Reported measurements

compound	Sommerfeld coefficient (measured) [mJ/(mol K²)]
Mg2Si0.6Sn0.4 (polycrystal, 1.8e+20 carriers per cm³, n-type, Sb-doped, Mg excess)	0.41
CeIrSi3 (approximate value)	120
ZrZn2 (amorphous, as-sputtered, sample 49)	7
CoB	0.66
YbCu4.5 (polycrystal, zero-pressure value of linear fit in pressure, extrapolated from below 0.7 K, nuclear term subtracted)	638
Nb3Al (Pm-3n, A15)	36
Nb0.9Mo0.1 (Im-3m, bcc)	5.8
Ti3SiC2	5.2
TiN	2.5
BaPt4Ge12 (Im-3, filled skutterudite)	42
LaNi5	34
ThOSe (P4/nmm, PbFCl type)	1